| formula | space group | case | functional | remark | result |
|---|---|---|---|---|---|
| Na₂Mn₂GeTe₅ | Pnma, No. 62 | - | r2SCAN | - | volume 34.6 Å³ per atom |
| CaLa₂O₄ | Fd3̄m, No. 227 | point defect S_O, 1 out of 32 | SCAN+rVV10 | doubtful: it includes the strain energy of another functional's geometry | substitution energy 2.28 eV |
| ordered Ba₀.₂₅Sr₀.₅Ca₀.₂₅Te | P2/m, No. 10 | - | r2SCAN+rVV10 shifted to the HSE06 gap | - | refractive index at long wavelengths 2.36; electronic permittivity 5.58; refractive index at 589 nm 2.55; birefringence at long wavelengths 0.004; birefringence at 589 nm 0.009; onset of direct absorption at 1 per μm 2.93 eV |
| PuBr₃Cl | Imma, No. 74 | - | r2SCAN+rVV10 | - | field gradient Vzz (Cl) -7.10 ×10²¹ V/m²; field gradient's asymmetry (Cl) 0.34; quadrupole coupling size (Cl) 14.0 MHz; highest NQR line (Cl) 7.15 MHz |
| Ca₂Pt₂Zn₃Ga | Cm, No. 8 | - | r2SCAN | - | elastic constant (C11) 74.5 GPa; elastic constant (C12) 37.7 GPa; elastic constant (C13) 21.5 GPa; elastic constant (C22) 118 GPa; elastic constant (C23) 77.8 GPa; elastic constant (C33) 79.2 GPa |
| CsUO₂(SeO₃)Cl(001) surface | P2₁/c, No. 14 | O-terminated, with Cs beneath | r2SCAN | - | tensile surface stress averaged over directions 0.1 N/m |
| Ti₂RhIr₅ | Pbam, No. 55 | - | r2SCAN | - | volume 14.2 Å³ per atom |
| CaCrO₂ | P4/mmm, No. 123 | at the lattice parameters of CaCuO₂ | r2SCAN | - | density of states within about 0.2 eV of the Fermi level 0.469 states/eV per atom; mean Fermi velocity 2.669 10⁵ m/s; spin polarisation near the Fermi level 71.79 %; largest spin moment on one atom 2.855 μB |